DFT results

mBEEF predicts that Lu1 O4 P1 (space group P4/nbm) has a volume of the unit cell of 125.0 Å³ and a number of formula units Z of 2.
DFT (r2SCAN) gives As1 Cs1 Ga1 H1 (space group P3m1) a unit cell volume (Z = 1) of 98.29 Å³.
DFT-PBE predicts that Br6 Cs2 K1 Rh1 (space group P2₁/c) has a unit cell volume of 738.8 Å³ and a number of atoms in the cell of 20.
DFT (r2SCAN) predicts that Au3TaS4 (space group P-43m) has a unit cell volume (Z = 1) of 208.8 Å³.
DFT (r2SCAN) predicts that Be3 Cd1 O4 (space group I4̄2m) has a cell volume (Z = 2) of 139.6 Å³.
DFT-PBEsol gives Al4 Ru5 W1 (space group P4/mmm) a unit cell volume of 134.7 Å³ and a number of formula units Z of 1.
r2SCAN+U gives epsilon-VO(PO₄) (space group Cc) a unit-cell volume (28 atoms) of 327.0 Å³.
r2SCAN+rVV10 predicts that SrAl2Te4 (space group I422) has a unit cell volume of 462.0 Å³ and a number of atoms in the cell of 14.
PBE+D3(BJ) gives Ca1 O2 Sn1 (space group P4mm) a cell volume V (4 atoms) of 68.52 Å³.
r2SCAN+rVV10 gives Ca3 Ni3 Zn1 (space group Cmcm) a cell volume (Z = 4) of 543.2 Å³.
mBEEF predicts that Cu3 In2 Ni1 (space group P3̄m1) has a unit cell volume of 85.91 Å³ and a number of formula units Z of 1.
MACE-MPA-0 (machine-learned potential) gives Si2 Zr1 (space group Cmcm) a unit cell volume (Z = 4) of 200.5 Å³ and a volume per atom of 16.71 Å³.
SevenNet-l3i5 (machine-learned potential) gives Ca1 O1 Rh1 (space group P4₂/mmc) a unit cell volume of 100.6 Å³ and a number of atoms in the cell of 6.
r2SCAN+rVV10 gives Ra3Lu4O9 (space group R-3) a unit cell volume (hexagonal axes) of 786.7 Å³ and a number of atoms in the cell of 48.
rev-vdW-DF2 predicts that Se3 Sn2 Te3 Ti1 (space group P1) has a conventional cell volume of 252.2 Å³ and a number of atoms in the cell of 9.
GFN1-xTB (tight binding) predicts that CuPt-ordered Ga₂PAs has a unit cell volume (hexagonal axes) of 278.0 Å³ and a number of formula units Z of 3.
DFT (r2SCAN) gives N2 Nd4 S3 (space group C2/m) a cell volume (Z = 2) of 430.7 Å³.
DFT-PBEsol predicts that Lu1 O4 S3 Y3 (space group Amm2) has a unit cell volume (22 atoms) of 356.7 Å³.
DFT-PBEsol gives Al18 Ta4 Ti1 W1 (space group Cmmm) a cell volume (Z = 2) of 740.0 Å³.
PET-OMATPES (a learned potential that was trained on r2SCAN), at its own relaxed structure and not DFT's gives Hg1 O4 S1 (space group Pmn2₁) a conventional cell volume of 153.5 Å³ and a number of atoms in the cell of 12.
DFT (r2SCAN) predicts that Al3 Cu2 La1 (space group P6/mmm) has a unit cell volume of 105.7 Å³, a number of atoms in the cell of 6 and a volume per atom of 17.62 Å³.
rVV10 gives Nb1 S6 Sn2 (space group C2/m) a cell volume V of 412.4 Å³ and a number of atoms in the cell of 18.
r2SCAN+U+rVV10 predicts that KCu2Cl4 (space group Fddd) has a unit cell volume of 1328 Å³ and a number of formula units Z of 8.
r2SCAN+rVV10 predicts that As1 Ba1 K1 O4 (space group Pnma) has a unit-cell volume (28 atoms) of 463.1 Å³.